Computed values

Task: estimate the EAM (force field) result for hcp niobium (remark: doubtful: it relaxed to a cell whose proportions differ from the given one's by over 8%).
Answer: unit cell volume (2 atoms) 35.93 Å³

Q: What does GFN1-xTB (tight binding) give for orthorhombic In$_4$PAs$_3$ (space group Fmm2, no. 42)?
A: The unit cell volume (32 atoms) is 885.3 Å³.

Q: What does r²SCAN give for hexagonal V$_3$RhO$_9$ (space group P6$_3$/mmc, no. 194)?
A: The unit cell volume (Z = 2) is 507.8 Å³.

Q: What does r2SCAN+rVV10 give for rhombohedral ZnHg$_4$S$_2$Te$_3$ (space group R3m, no. 160)?
A: The unit cell volume (hexagonal axes) is 887.6 Å³ and the number of formula units Z is 3.